First-principles data

At the r2SCAN shifted to the HSE06 gap level, GeIrTe (P21/c) shows a calculated absorption onset relative to the band gap of 0.34 eV, an optical absorption edge at 10 μm⁻¹ (direct transitions only) of 1.79 eV, a direct absorption coefficient at 589 nm of 28 per μm and an ideal solar cell efficiency η (thickness L = 0.5 μm, direct absorption) of 22.2 %.
According to r2SCAN+U+rVV10, the cesium rubidium tungsten chloride CsRb2WCl8 (P-1) has an energy above hull (E_hull) of 86 meV atom⁻¹ and a crystal density of 3.46 g/cm³.
At the r2SCAN with HSE06 band edges level, Sb on Al's site in α-Al2O3 (R-3c) (remark: further charges may be stable) shows a 0–0 transition energy for hole capture starting from charge state 0 of 4.18 eV, a reorganization energy for hole capture by the q = 0 defect of 1.33 eV, a mean phonon energy E_ph for capture of a hole by the 0 charge state of 76 meV, a lower bound on the HR factor for hole capture at charge 0 of 17.4, a ΔE_b (classical, nonradiative hole capture, q = 0) of 1.52 eV and an emission maximum assuming radiative hole capture by a center of charge 0 of 2.85 eV.
At the r2SCAN+U+rVV10 level, the sodium lead manganese bromide NaPb2MnBr8 (P2/m) shows a sodium electric field gradient (V_zz) of 0.32 ×10²¹ V/m², a η_Q(Na) of 0.59, an absolute value of the nuclear quadrupole coupling constant of sodium of 0.810 MHz, a highest Na NQR frequency of 0.428 MHz, a lead electric field gradient (V_zz) of 2.34 ×10²¹ V/m² and a η_Q(Pb) of 0.96.